A Si interstitial in monoclinic Al2Si2O7 (C2/c, monoclinic) was studied in DFT-HSE06, where its trap level E_t − E_v (+4/+2) equals 3.05 eV, its trap depth E_c − E_t (+4/+2) equals 4.14 eV, its trap level E_t − E_v (+2/0) equals 4.52 eV, its trap depth E_c − E_t (+2/0) equals 2.67 eV, its trap level E_t − E_v (0/-1) equals 5.09 eV and its trap depth E_c − E_t (0/-1) equals 2.09 eV.
Within r2SCAN+U+rVV10, monoclinic MnZrF6·5H2O (C2, monoclinic) is found to have an avg. Bader vol. (Mn) of 10.3 Å^3, an avg. Bader vol. (Zr) of 9.2 Å^3, an avg. Bader vol. (O) of 18.1 Å^3, an avg. Bader vol. (H) of 1.6 Å^3 and an avg. Bader vol. (F) of 13.9 Å^3.
Within DFT-r2SCAN, tetragonal Mg2Ni2Cu intermetallic (P4/mbm, tetragonal) is found to have a CIE 1976 lightness of 79, a CIE 1976 a* coordinate of 1, a color parameter b* of -1 and a CIE 1976 a,b chroma of 1.
Within r2SCAN+rVV10 shifted to the HSE06 gap, C5H5ClCuN3O2 (P21/c) is found to have a refractive index n at 26° from [100] (λ = 589 nm) of 1.73, a principal index of refraction at λ = 589 nm with vibration direction 24° from c of 2.19 and a refractive index along the b axis at 589 nm of 2.36.